| compound | symmetry | case | functional | Seebeck coefficient S at T = 300 K and doping concentration 1e+18 cm⁻³ [μV/K] | Seebeck coefficient S at T = 300 K and doping concentration 1e+19 cm⁻³ [μV/K] | Seebeck coefficient S at T = 300 K and doping concentration 1e+20 cm⁻³ [μV/K] | Seebeck coefficient S at T = 300 K and doping concentration 1e+21 cm⁻³ [μV/K] |
|---|---|---|---|---|---|---|---|
| cesium palladium hydride Cs<sub>3</sub>PdH<sub>5</sub> | P4/mbm, #127 | free holes | HSE06 with spin–orbit coupling | 455 | 261 | 98 | 34 |